According to r2SCAN+rVV10 with HSE06 band edges, carbon replacing arsenic in hexagonal CaAs (space group P6̄2m) (at (0, 0, 0.29) on a 2e lattice site) (remark: further charges may be stable) has a unpaired electrons (charge +1) of 2 and a unpaired electrons (charge 0) of 1.
At the DD-RSH-CAM level, a missing selenium atom in rhombohedral ordered Cd₀.₅Zn₀.₅Se (space group R3m) (site at 0 0 0.62, multiplicity 3, Wyckoff letter a) shows a transition level above valence band (+2/0) of 0.94 eV and a transition level below conduction band (+2/0) of 1.32 eV.
According to r2SCAN shifted to the HSE06 gap, orthorhombic YWN₃ (space group Cmcm) has a calculated onset above band gap of 0.63 eV, an onset of direct absorption at 10 per μm of 3.34 eV, a direct absorption at 589 nm of 0.00 per μm and an efficiency of an ideal solar cell 0.5 μm thick by direct absorption of 6.6 %.
According to HSE06 + spin-orbit coupling, holes in cubic Rb₃ScF₆ (space group Fm3̄m) (remark: The holes are so heavy that they may hop rather than move in bands, which the calculation assumes) has a Seebeck coefficient at 300 K (doping 1e+18 per cm³) of 868 μV/K, a Seebeck coefficient at 300 K (doping 1e+19 per cm³) of 670 μV/K, a Seebeck coefficient at 300 K (doping 1e+20 per cm³) of 472 μV/K and a Seebeck coefficient at 300 K (doping 1e+21 per cm³) of 273 μV/K.
At the DFT (r2SCAN) level, orthorhombic LaNi₂Zn (space group Pmmn) shows a volume of 18.0 Å³/atom.
According to r2SCAN+rVV10, cubic Rb₂HgPo (space group Fm3̄m) has a volume of 40.2 Å³/atom.
According to r2SCAN+rVV10, amorphous As46Si21Se33 (remark: a learned potential made the glass) has a density of 3.943 g/cm³, a Young's modulus of 20.195 GPa, a mean coordination of 2.883, a mean bond length of 2.393 Å and a formation energy of -0.113 eV/atom.
At the r2SCAN+rVV10 level, Bi4Se2S (space group R-3m) shows a states at the Fermi level of 0.076 per eV per atom.
According to DFT (r2SCAN), Ca3Au2Ga4 (space group C2/m) has an elastic constant (C44) of 41.4 GPa, an elastic constant (C55) of 32.2 GPa, an elastic constant (C66) of 42.6 GPa, an elastic constant (C15) of -13.8 GPa, an elastic constant (C25) of -6.0 GPa and an elastic constant (C35) of -17.1 GPa.
According to r2SCAN+rVV10, monoclinic C₁₁H₁₁ClO₃ (space group P2₁) has a gap slope with pressure of -61.2 meV/GPa, a calculated gap slope with log volume of 0.64 eV, a calculated least direct gap slope with log volume of 0.45 eV and a hydrostatic bulk modulus of 10.5 GPa.
At the DFT (r2SCAN) level, tetragonal Pd₂AgZn (space group P4/mmm) shows a phonon energy below which half of the resistivity at 77 K lies of 12 meV.
At the DFT (r2SCAN) level, CrAg3Te4 (space group Imm2) shows a volume of 29.5 Å³/atom.
According to r2SCAN+rVV10, BSF (space group P63mc) has a net moment of 0.00 μB/atom.
At the DFT (r2SCAN) level, hexagonal Ho₃CuGeS₇ (space group P6₃) shows a non-polar reference's energy above the crystal of 213 meV/atom.
According to r2SCAN+rVV10, Ca₂Sn(100) [Pnma] deposited on Sr₂Si(100) [Pnma] has a work of separation of 1.49 J/m², a shortest distance across of 3.13 Å and an interface dipole of 0.75 eV.
At the hybrid DFT (HSE06) level, tetragonal Tl₂CdGeTe₄ (space group I4̄2m) shows a least vertical distance from the electrons' band to the next, near its edge, in HSE06, up to 5 eV of 0.45 eV.
At the DFT (r2SCAN) level, tetragonal Ba₂Ag₃In₄Ga (space group P4̄m2) shows a mean Bader basin volume (Ba) of 28.4 Å³, a mean Bader basin volume (Ag) of 26.4 Å³, a mean Bader basin volume (In) of 26.8 Å³ and a mean Bader basin volume (Ga) of 24.1 Å³.
At the DFT (r2SCAN) level, orthorhombic TbRhZn (space group Pnma) shows an interband ε2 (3 eV) of 16 and an interband ε2 (5 eV) of 5.6.
At the DFT (r2SCAN) level, orthorhombic Ho₆Co₂Ga (space group Immm) shows an electrons per atom (filled shells, Ga 4p) of 2.6 and a band centre from the Fermi level (filled shells, Ga 4p) of -1.71 eV.
According to r2SCAN0, CrVO4-type InVO₄ has an isotropic shear modulus of 49.3 GPa, an isotropic Young's modulus of 126 GPa, an isotropic Poisson's ratio of 0.281, an elastic constant C11 of 236 GPa, an elastic constant C12 of 76.2 GPa and an elastic constant C13 of 84.5 GPa.
According to DFT (r2SCAN), hexagonal Nb₄AuC₂Se (space group P6̄m2) has a field gradient's asymmetry (C) of 0.00, a field gradient Vzz (Se) of 10.2 ×10²¹ V/m² and a field gradient's asymmetry (Se) of 0.00.
According to DFT (r2SCAN), rhombohedral UCoH₆ (space group R3̄m) has an energy above hull of 0.0 meV/atom, a cohesive energy of 3.31 eV/atom, a density of 8.11 g/cm³ and a formation energy with spin-orbit coupling of -0.274 eV/atom.
According to DFT (r2SCAN), rhombohedral PdAu₂Sn₄ (space group R3̄m) has a states at the Fermi level per eV per atom of its element (Pd 4d) of 0.32, a states at the Fermi level per eV per atom of its element (Au 5d) of 0.13, a states at the Fermi level per eV per atom of its element (Sn 5s) of 0.12 and a states at the Fermi level per eV per atom of its element (Sn 5p) of 0.43.
According to DFT (r2SCAN), orthorhombic CuNiTe₃ (space group Cmc2₁) has a net moment of 0.00 μB/atom.